Compound	Symmetry	Theory	Result
La5Au2Si2	No. 64	r2SCAN meta-GGA	plasma frequency 1.99 eV; rms Fermi velocity 2.26 ×10⁵ m/s; resistivity times mean free path 30.7 ×10⁻¹⁶ Ω m²; lowest plasma frequency 1.76 eV; highest plasma frequency 2.11 eV; resistivity times mean free path along best axis 27.8 ×10⁻¹⁶ Ω m²
CrAu12Zn3	No. 123	r2SCAN meta-GGA	plasma frequency 6.31 eV; rms Fermi velocity 9.02 ×10⁵ m/s; resistivity times mean free path 11.7 ×10⁻¹⁶ Ω m²; lowest plasma frequency 6.03 eV; highest plasma frequency 6.44 eV; resistivity times mean free path along best axis 11.3 ×10⁻¹⁶ Ω m²
Co3C	Pnma	r2SCAN meta-GGA	plasma frequency 3.31 eV; rms Fermi velocity 2.14 ×10⁵ m/s; resistivity times mean free path 12.5 ×10⁻¹⁶ Ω m²; lowest plasma frequency 3.20 eV; highest plasma frequency 3.46 eV; resistivity times mean free path along best axis 11.7 ×10⁻¹⁶ Ω m²
Y2Mg17	R-3m	r2SCAN meta-GGA	plasma frequency 3.33 eV; rms Fermi velocity 5.26 ×10⁵ m/s; resistivity times mean free path 24.9 ×10⁻¹⁶ Ω m²; lowest plasma frequency 3.20 eV; highest plasma frequency 3.58 eV; resistivity times mean free path along best axis 21.8 ×10⁻¹⁶ Ω m²
Th2In	No. 140	r2SCAN meta-GGA	plasma frequency 3.45 eV; rms Fermi velocity 4.24 ×10⁵ m/s; resistivity times mean free path 18.7 ×10⁻¹⁶ Ω m²; lowest plasma frequency 3.09 eV; highest plasma frequency 4.09 eV; resistivity times mean free path along best axis 13.9 ×10⁻¹⁶ Ω m²
MnCrSe4	No. 10	r²SCAN+rVV10	plasma frequency 3.07 eV; rms Fermi velocity 4.77 ×10⁵ m/s; resistivity times mean free path 26.2 ×10⁻¹⁶ Ω m²; lowest plasma frequency 2.47 eV; highest plasma frequency 3.47 eV; resistivity times mean free path along best axis 20.1 ×10⁻¹⁶ Ω m²
La11Pd4Ag9	No. 65	r2SCAN meta-GGA	plasma frequency 2.58 eV; rms Fermi velocity 2.96 ×10⁵ m/s; resistivity times mean free path 23.5 ×10⁻¹⁶ Ω m²; lowest plasma frequency 2.05 eV; highest plasma frequency 3.35 eV; resistivity times mean free path along best axis 15.0 ×10⁻¹⁶ Ω m²
Sr2CuAu2	C2/m	r2SCAN meta-GGA	plasma frequency 3.38 eV; rms Fermi velocity 4.96 ×10⁵ m/s; resistivity times mean free path 25.0 ×10⁻¹⁶ Ω m²; lowest plasma frequency 2.92 eV; highest plasma frequency 3.91 eV; resistivity times mean free path along best axis 20.8 ×10⁻¹⁶ Ω m²
Sc2Zn17	R-3m	r2SCAN meta-GGA	plasma frequency 4.20 eV; rms Fermi velocity 6.69 ×10⁵ m/s; resistivity times mean free path 19.5 ×10⁻¹⁶ Ω m²; lowest plasma frequency 4.16 eV; highest plasma frequency 4.27 eV; resistivity times mean free path along best axis 19.4 ×10⁻¹⁶ Ω m²
Ta5Sb4	No. 87	r2SCAN meta-GGA	plasma frequency 2.88 eV; rms Fermi velocity 4.06 ×10⁵ m/s; resistivity times mean free path 25.8 ×10⁻¹⁶ Ω m²; lowest plasma frequency 2.74 eV; highest plasma frequency 3.15 eV; resistivity times mean free path along best axis 20.6 ×10⁻¹⁶ Ω m²
CaCu2Zn3	No. 191	r2SCAN meta-GGA	plasma frequency 6.49 eV; rms Fermi velocity 8.40 ×10⁵ m/s; resistivity times mean free path 10.7 ×10⁻¹⁶ Ω m²; lowest plasma frequency 5.82 eV; highest plasma frequency 7.67 eV; resistivity times mean free path along best axis 7.99 ×10⁻¹⁶ Ω m²
Y2MgCu3	No. 164	r2SCAN meta-GGA	plasma frequency 3.47 eV; rms Fermi velocity 3.84 ×10⁵ m/s; resistivity times mean free path 16.9 ×10⁻¹⁶ Ω m²; lowest plasma frequency 3.31 eV; highest plasma frequency 3.77 eV; resistivity times mean free path along best axis 15.0 ×10⁻¹⁶ Ω m²
TiPtGa2	No. 63	r2SCAN meta-GGA	plasma frequency 3.83 eV; rms Fermi velocity 4.74 ×10⁵ m/s; resistivity times mean free path 17.5 ×10⁻¹⁶ Ω m²; lowest plasma frequency 3.09 eV; highest plasma frequency 4.32 eV; resistivity times mean free path along best axis 14.7 ×10⁻¹⁶ Ω m²
Ca3In2Ga4	No. 12	r2SCAN meta-GGA	plasma frequency 3.25 eV; rms Fermi velocity 5.06 ×10⁵ m/s; resistivity times mean free path 25.2 ×10⁻¹⁶ Ω m²; lowest plasma frequency 2.43 eV; highest plasma frequency 3.70 eV; resistivity times mean free path along best axis 20.0 ×10⁻¹⁶ Ω m²
Ni8SiB2	No. 12	r2SCAN meta-GGA	plasma frequency 3.58 eV; rms Fermi velocity 2.95 ×10⁵ m/s; resistivity times mean free path 12.1 ×10⁻¹⁶ Ω m²; lowest plasma frequency 3.35 eV; highest plasma frequency 3.89 eV; resistivity times mean free path along best axis 10.6 ×10⁻¹⁶ Ω m²
BaNi2Al5	No. 71	r2SCAN meta-GGA	plasma frequency 4.42 eV; rms Fermi velocity 6.75 ×10⁵ m/s; resistivity times mean free path 18.3 ×10⁻¹⁶ Ω m²; lowest plasma frequency 3.65 eV; highest plasma frequency 5.58 eV; resistivity times mean free path along best axis 12.0 ×10⁻¹⁶ Ω m²
Zr4Rh3Ge	No. 6	r2SCAN meta-GGA	plasma frequency 2.05 eV; rms Fermi velocity 2.39 ×10⁵ m/s; resistivity times mean free path 29.6 ×10⁻¹⁶ Ω m²; lowest plasma frequency 1.81 eV; highest plasma frequency 2.38 eV; resistivity times mean free path along best axis 22.9 ×10⁻¹⁶ Ω m²
Zr4Cu2C	Fd-3m	r2SCAN meta-GGA	plasma frequency 2.32 eV; rms Fermi velocity 2.34 ×10⁵ m/s; resistivity times mean free path 22.3 ×10⁻¹⁶ Ω m²
Mg5RhIr2	No. 55	r2SCAN meta-GGA	plasma frequency 3.18 eV; rms Fermi velocity 5.40 ×10⁵ m/s; resistivity times mean free path 28.7 ×10⁻¹⁶ Ω m²; lowest plasma frequency 2.39 eV; highest plasma frequency 4.02 eV; resistivity times mean free path along best axis 19.3 ×10⁻¹⁶ Ω m²
Ag3Cl3F	No. 63	r²SCAN+rVV10	plasma frequency 2.63 eV; rms Fermi velocity 4.06 ×10⁵ m/s; resistivity times mean free path 30.4 ×10⁻¹⁶ Ω m²; lowest plasma frequency 0.37 eV; highest plasma frequency 4.00 eV; resistivity times mean free path along best axis 13.2 ×10⁻¹⁶ Ω m²
TaNbVMo	No. 44	r2SCAN meta-GGA	plasma frequency 5.80 eV; rms Fermi velocity 4.68 ×10⁵ m/s; resistivity times mean free path 7.52 ×10⁻¹⁶ Ω m²; lowest plasma frequency 4.50 eV; highest plasma frequency 6.92 eV; resistivity times mean free path along best axis 5.30 ×10⁻¹⁶ Ω m²
WC-type RuB	-	r2SCAN meta-GGA	plasma frequency 5.97 eV; rms Fermi velocity 7.37 ×10⁵ m/s; resistivity times mean free path 10.3 ×10⁻¹⁶ Ω m²; lowest plasma frequency 3.78 eV; highest plasma frequency 6.81 eV; resistivity times mean free path along best axis 8.01 ×10⁻¹⁶ Ω m²
K3NpV2S6	C2/m	r2SCAN meta-GGA	plasma frequency 0.32 eV; rms Fermi velocity 0.42 ×10⁵ m/s; resistivity times mean free path 214 ×10⁻¹⁶ Ω m²; lowest plasma frequency 0.26 eV; highest plasma frequency 0.35 eV; resistivity times mean free path along best axis 168 ×10⁻¹⁶ Ω m²
La3Au4Zn4	No. 71	r2SCAN meta-GGA	plasma frequency 4.29 eV; rms Fermi velocity 5.43 ×10⁵ m/s; resistivity times mean free path 15.3 ×10⁻¹⁶ Ω m²; lowest plasma frequency 3.26 eV; highest plasma frequency 4.84 eV; resistivity times mean free path along best axis 12.1 ×10⁻¹⁶ Ω m²
TiAgZn	No. 129	r2SCAN meta-GGA	plasma frequency 3.99 eV; rms Fermi velocity 5.10 ×10⁵ m/s; resistivity times mean free path 16.4 ×10⁻¹⁶ Ω m²; lowest plasma frequency 2.92 eV; highest plasma frequency 4.43 eV; resistivity times mean free path along best axis 13.2 ×10⁻¹⁶ Ω m²
RhIrPd	No. 164	r2SCAN meta-GGA	plasma frequency 7.00 eV; rms Fermi velocity 4.33 ×10⁵ m/s; resistivity times mean free path 5.13 ×10⁻¹⁶ Ω m²; lowest plasma frequency 5.16 eV; highest plasma frequency 7.76 eV; resistivity times mean free path along best axis 4.26 ×10⁻¹⁶ Ω m²
Hf2V3Rh	No. 166	r2SCAN meta-GGA	plasma frequency 2.93 eV; rms Fermi velocity 3.58 ×10⁵ m/s; resistivity times mean free path 21.7 ×10⁻¹⁶ Ω m²; lowest plasma frequency 2.77 eV; highest plasma frequency 3.22 eV; resistivity times mean free path along best axis 17.6 ×10⁻¹⁶ Ω m²
Rb3Sc2PaS6	No. 12	r²SCAN+rVV10	plasma frequency 1.22 eV; rms Fermi velocity 1.75 ×10⁵ m/s; resistivity times mean free path 63.3 ×10⁻¹⁶ Ω m²; lowest plasma frequency 0.48 eV; highest plasma frequency 1.45 eV; resistivity times mean free path along best axis 45.6 ×10⁻¹⁶ Ω m²
Ac2GaSi	No. 11	r2SCAN meta-GGA	plasma frequency 2.74 eV; rms Fermi velocity 4.49 ×10⁵ m/s; resistivity times mean free path 32.1 ×10⁻¹⁶ Ω m²; lowest plasma frequency 1.81 eV; highest plasma frequency 3.62 eV; resistivity times mean free path along best axis 19.8 ×10⁻¹⁶ Ω m²
Sr2Ir4Sn3Sb	No. 115	r2SCAN meta-GGA	plasma frequency 3.41 eV; rms Fermi velocity 4.56 ×10⁵ m/s; resistivity times mean free path 20.5 ×10⁻¹⁶ Ω m²; lowest plasma frequency 1.95 eV; highest plasma frequency 3.95 eV; resistivity times mean free path along best axis 15.6 ×10⁻¹⁶ Ω m²
Hf6ZnSe2	No. 189	r2SCAN meta-GGA	plasma frequency 2.36 eV; rms Fermi velocity 3.17 ×10⁵ m/s; resistivity times mean free path 30.0 ×10⁻¹⁶ Ω m²; lowest plasma frequency 2.29 eV; highest plasma frequency 2.49 eV; resistivity times mean free path along best axis 28.6 ×10⁻¹⁶ Ω m²
TaZnGa	Amm2	r2SCAN meta-GGA	plasma frequency 2.94 eV; rms Fermi velocity 5.02 ×10⁵ m/s; resistivity times mean free path 30.0 ×10⁻¹⁶ Ω m²; lowest plasma frequency 2.67 eV; highest plasma frequency 3.38 eV; resistivity times mean free path along best axis 24.4 ×10⁻¹⁶ Ω m²